Simulation summary

[Boltzmann equation in r2SCAN+U] Mn₂CoKO₆ (P3̄1m), temperature: 300: mode-averaged phonon linewidth normalized by frequency at 300 K in r2SCAN with a Hubbard U correction = 0.7 %, proportion of κ_lat due to intermode phonon tunnelling at 300 K (Boltzmann transport, r²SCAN+U) = 1.00 %
[Boltzmann equation in r2SCAN+U] Fe₄CoZnO₈ (F4̄3m): mode-averaged phonon linewidth normalized by frequency at 300 K in r2SCAN with a Hubbard U correction = 1.7 %